{"formula": "Ni₉CuSn₂", "sg": "No. 123", "xc": "DFT (r2SCAN)", "total spin magnetization with SOC [μB per formula unit]": 2.68}
{"formula": "Nb₆PtSn", "sg": "No. 200", "xc": "DFT (r2SCAN)", "total spin magnetization with SOC [μB per formula unit]": 0.58}
{"formula": "Hf6InBi", "sg": "Pm-3", "xc": "DFT (r2SCAN)", "total spin magnetization with SOC [μB per formula unit]": 0.42}
{"formula": "Sc₄AuAlC₂", "sg": "No. 187", "xc": "DFT (r2SCAN)", "total spin magnetization with SOC [μB per formula unit]": 0.42}
{"formula": "BaAuAl₂", "sg": "No. 166", "xc": "DFT (r2SCAN)", "total spin magnetization with SOC [μB per formula unit]": 0.85}
{"formula": "Ba₂Zn₅Sn", "sg": "No. 63", "xc": "DFT (r2SCAN)", "total spin magnetization with SOC [μB per formula unit]": 0.50}
{"formula": "GaNb₄Te₆Se₂", "sg": "No. 44", "xc": "r²SCAN+rVV10", "total spin magnetization with SOC [μB per formula unit]": 0.99}
{"formula": "Sc₅Bi", "sg": "No. 65", "xc": "DFT (r2SCAN)", "total spin magnetization with SOC [μB per formula unit]": 3.48}
{"formula": "Pu3Si2", "sg": "P21/c", "xc": "DFT (r2SCAN)", "total spin magnetization with SOC [μB per formula unit]": 16.49}
{"formula": "Y₁₀Al₃Bi₃", "sg": "No. 189", "xc": "DFT (r2SCAN)", "total spin magnetization with SOC [μB per formula unit]": 1.02}
{"formula": "Rb₂KSnF₈", "sg": "No. 10", "xc": "DFT (r2SCAN)", "total spin magnetization with SOC [μB per formula unit]": 1.00}
{"formula": "Ba₈Bi₃Sb₂", "sg": "No. 65", "xc": "r²SCAN+rVV10", "total spin magnetization with SOC [μB per formula unit]": 0.84}
{"formula": "Y₄SnSe₂", "sg": "No. 63", "xc": "r²SCAN+rVV10", "total spin magnetization with SOC [μB per formula unit]": 0.62}
{"formula": "Ti₂Te₃", "sg": "No. 11", "xc": "r²SCAN+rVV10", "total spin magnetization with SOC [μB per formula unit]": 2.00}
{"formula": "K₄NaHg₃F₁₂", "sg": "No. 229", "xc": "DFT (r2SCAN)", "total spin magnetization with SOC [μB per formula unit]": 0.26}
{"formula": "Ti₃Au₅", "sg": "No. 123", "xc": "DFT (r2SCAN)", "total spin magnetization with SOC [μB per formula unit]": 1.14}
{"formula": "La₈IrPt₂", "sg": "No. 12", "xc": "DFT (r2SCAN)", "total spin magnetization with SOC [μB per formula unit]": 1.08}
{"formula": "Na₆TlF₁₂", "sg": "No. 148", "xc": "DFT (r2SCAN)", "total spin magnetization with SOC [μB per formula unit]": 3.00}
{"formula": "Ti₃CoTe", "sg": "No. 11", "xc": "DFT (r2SCAN)", "total spin magnetization with SOC [μB per formula unit]": 0.55}
{"formula": "Rb₂MgNp₃O₁₂", "sg": "No. 12", "xc": "r²SCAN+U", "total spin magnetization with SOC [μB per formula unit]": 0.95}
{"formula": "K3PbPu3S8", "sg": "R-3m", "xc": "r²SCAN+rVV10", "total spin magnetization with SOC [μB per formula unit]": 4.35}
{"formula": "In₆Ge₂IrO₈", "sg": "No. 225", "xc": "DFT (r2SCAN)", "total spin magnetization with SOC [μB per formula unit]": 0.46}